First-principles data

Zn4CrSn3P16O48 (space group P1) was studied in r²SCAN (remark: the magnetic order is undecided), where its largest site-resolved magnetic moment equals 3.12 μB, its magnetization equals 0.05 T and its magnetic energy difference ΔE = E_other − EFM (lowest-energy other order) equals 0.0 meV per magnetic atom.